DFT results

Task: estimate the r2SCAN+rVV10 result for Pb2(C2O4)Cl2 (C2/m).
Answer: cell volume 321.2 Å³ and number of formula units Z 2

Task: estimate the r²SCAN result for Pt2Cu3Al2 (R3m).
Answer: cell volume (hexagonal axes) 287.4 Å³ and number of formula units Z 3

Q: What does GGA-PBEsol give for In3P2Sb (P3m1)?
A: The cell volume is 168.7 Å³ and the number of formula units Z is 1.

Q: What does PET-MAD-S 1.6 (machine-learned potential) give for Mg2GeSe4 (Fd-3m)?
A: The cell volume (Z = 8) is 1290 Å³.

Task: estimate the r²SCAN result for ZrTa5C6 (C2/m).
Answer: cell volume (24 atoms) 273.1 Å³

Task: estimate the GGA-PBE result for TaSiCSn (P3m1).
Answer: cell volume (Z = 2) 130.5 Å³

Task: estimate the MS-PBEl result for CaMgSb (I4/mmm).
Answer: cell volume 329.8 Å³, number of atoms in the cell 12 and volume per atom 27.48 Å³

Q: What does r²SCAN give for Sr2CoIn3 (P6_3/mmc)?
A: The cell volume (Z = 2) is 315.0 Å³.

Q: What does BEEF-vdW give for La3SnC (Pm-3m)?
A: The cell volume (5 atoms) is 142.9 Å³ and the volume per atom is 28.59 Å³.

Q: What does GGA-PBE give for ZrGeO4 (I4_1/amd)?
A: The cell volume (Z = 4) is 290.2 Å³.

Q: What does HSE06 give for La16Mo7O44(SeO4) (Cm)?
A: The cell volume (Z = 2) is 2310 Å³ and the volume per atom is 16.04 Å³.

Task: estimate the LDA result for YAsO2S (P3m1).
Answer: cell volume 72.95 Å³, number of atoms in the cell 5 and volume per atom 14.59 Å³

Q: What does PBE+D3 give for Al (Fm-3m)?
A: The cell volume is 64.38 Å³, the number of atoms in the cell is 4 and the volume per atom is 16.09 Å³.

Q: What does SevenNet-0 (machine-learned potential) give for CdIn3Ir4Rh4Al4 (P-43m)?
A: The cell volume is 247.6 Å³ and the number of atoms in the cell is 16.

Q: What does r²SCAN give for stannite Cu2HgGeTe4 (I-42m)?
A: The cell volume is 458.7 Å³, the number of formula units Z is 2 and the volume per atom is 28.67 Å³.

Task: estimate the r2SCAN+rVV10 result for Ba6Bi2NSe (P2_1/c).
Answer: cell volume 773.4 Å³ and number of atoms in the cell 20

Q: What does SevenNet-l3i5 (machine-learned potential) give for half-Heusler MnNiSb?
A: The cell volume (12 atoms) is 204.7 Å³.

Q: What does HISS give for AgCuSb (F-43m)?
A: The cell volume is 235.2 Å³ and the number of atoms in the cell is 12.

Task: estimate the PET-MAD-S 1.6+D3(BJ) (machine-learned potential) result for Hf2SnO6 (P-3m1).
Answer: cell volume 96.47 Å³ and number of formula units Z 1

Task: estimate the GGA-PBEsol result for TiCoCu (Cmcm).
Answer: cell volume 146.6 Å³ and number of formula units Z 4

Q: What does r²SCAN give for BaPdS (Immm)?
A: The cell volume (24 atoms) is 688.8 Å³ and the volume per atom is 28.70 Å³.

Q: What does MACE-MPA-0 (machine-learned potential) give for Fe2Mn2Pd3 (R3m) (remark: not the ground state)?
A: The cell volume (hexagonal axes) is 294.9 Å³ and the number of formula units Z is 3.

Task: estimate the GGA-PBEsol result for LaCu2Si2 (I4/mmm).
Answer: cell volume (10 atoms) 166.0 Å³

Task: estimate the GGA-PBE result for 4H-ZnS.
Answer: cell volume (Z = 4) 162.3 Å³

Q: What does GGA-PBEsol give for Hg2Ga2S3Te (Pm)?
A: The cell volume is 199.7 Å³, the number of formula units Z is 1 and the volume per atom is 24.96 Å³.

Task: estimate the SevenNet-0 (machine-learned potential) result for HgSnSe (R3m).
Answer: cell volume (hexagonal axes) 340.5 Å³ and number of formula units Z 3

Task: estimate the GGA-PBEsol result for BaLaFeTaO6 (I-4).
Answer: cell volume (20 atoms) 258.3 Å³

Task: estimate the SevenNet-l3i5 (machine-learned potential) result for double perovskite Sr2AlTaO6 (Fm-3m).
Answer: cell volume (40 atoms) 486.1 Å³

Q: What does r²SCAN give for NaSr3Zn5 (Fdd2)?
A: The cell volume (72 atoms) is 1968 Å³.

Task: estimate the r²SCAN result for RaZr2O5 (C2/m).
Answer: cell volume 745.4 Å³, number of atoms in the cell 48 and volume per atom 15.53 Å³

Q: What does r²SCAN give for LaMnC2 (P41)?
A: The cell volume is 231.8 Å³ and the number of atoms in the cell is 16.

Task: estimate the r2SCAN+rVV10 result for C14H9F3N3 (P-1).
Answer: cell volume (58 atoms) 586.4 Å³